{"formula": "Ca2ReN3", "sg": "C2/c", "xc": "hybrid DFT (HSE06)", "calculated VBM–CBM gap [eV]": 0.00}
{"formula": "RbYTe2", "sg": "P63/mmc", "xc": "r²SCAN+rVV10", "EFG V_zz (Te) [×10²¹ V/m²]": -0.70, "electric field gradient asymmetry η at the tellurium nucleus": 0.00}
{"formula": "La3Ni4P4", "sg": "Immm", "xc": "DFT (r2SCAN)", "remark": "the crystal is unstable", "exothermicity of the reaction with Mg(s) [eV per Mg atom]": 0.56}
{"formula": "InSe", "sg": "C2/m", "xc": "G0W0 from r²SCAN (with r²SCAN's spin-orbit coupling added)", "calculated min. direct gap (G0W0, incl. SOC) [eV]": 2.34, "calculated difference between the direct and fundamental band gaps (G0W0+SOC) [eV]": 0.02}
{"formula": "CaScIn", "sg": "P63/mmc", "xc": "DFT (r2SCAN)", "modulus of rigidity [GPa]": 36.8, "Young modulus [GPa]": 87.9, "negative ratio of transverse to axial strain": 0.19, "ρ [g/cc]": 4.16, "bulk modulus under hydrostatic loading [GPa]": 46.3, "universal anisotropy index A^U": 0.18}
{"formula": "(01-11)-oriented beta-CuI surface", "sg": "P-3m1", "case": "terminated by Cu over I, from the bulk band edges", "xc": "r²SCAN+rVV10", "surface electron affinity χ [eV]": 3.14, "expt.": "CuI (F-43m): surface electron affinity = 3 eV"}
{"formula": "(001)-oriented VP2O7 surface", "sg": "P-1", "xc": "DFT (r2SCAN)", "surface energy σ [J/m²]": 0.74}
{"formula": "RbLiZrBr6", "sg": "P-31c", "xc": "r²SCAN+rVV10 shifted to the HSE06 gap", "direct-transition absorption onset at α = 1 × 10⁴ cm⁻¹ [eV]": 4.12, "calculated excess of the optical onset over the energy gap [eV]": 0.02, "direct-transition absorption onset at α = 10 × 10⁴ cm⁻¹ [eV]": 4.19, "direct absorption coefficient at 589 nm [per μm]": 0.00, "ideal PCE at 0.5 μm absorber thickness (direct transitions only) [%]": 0.0}
{"formula": "HgMnI2", "sg": "R-3m", "xc": "r²SCAN+U+rVV10", "energy offset ΔE to the next same-spin valence band [eV]": 0.01}
{"formula": "Gd3InO6", "sg": "Cmc21", "xc": "DFT (r2SCAN)", "44 component of the elastic stiffness tensor in Voigt notation [GPa]": 44.9, "55 component of the elastic stiffness tensor in Voigt notation [GPa]": 46.2, "66 component of the elastic stiffness tensor in Voigt notation [GPa]": 42.6}
{"formula": "Rb2CuAuF6", "sg": "I4/mmm", "xc": "hybrid DFT (HSE06)", "calculated min. direct gap [eV]": 2.57, "calculated band gap with SOC [eV]": 2.47}
{"formula": "CdAlSbS", "sg": "R3m", "xc": "r²SCAN+rVV10", "modulus of rigidity [GPa]": 24.4, "Young modulus [GPa]": 64.1, "negative ratio of transverse to axial strain": 0.31, "ρ [g/cc]": 4.51, "bulk modulus under hydrostatic loading [GPa]": 57.5, "universal anisotropy index A^U": 0.86}
{"formula": "RbLaW2O8", "sg": "C2/m", "case": "Mg atom occupying a La lattice site", "xc": "r²SCAN with HSE06 band edges", "trap depth E_c − E_t (3+/2+) [eV]": 5.05}
{"formula": "GdMg3", "sg": "Fm-3m", "xc": "DFT (r2SCAN)", "Gd–Mg nearest-neighbor distance [Å]": 3.18, "shortest Mg–Mg distance [Å]": 3.18}
{"formula": "ZnRh2Se4", "sg": "Fd-3m", "case": "Tm on Zn's site", "xc": "r²SCAN with HSE06 band edges", "remark": "further charges may be stable; 4f levels left out", "trap level E_t − E_v (+/0) [eV]": 1.31, "donor ionization energy (+/0) [eV]": 0.02}
{"formula": "Li2EuGeS4", "sg": "I-42m", "case": "(100) surface, 16.2 Å film", "xc": "DFT (r2SCAN)", "surface electron affinity χ [eV]": 4.15}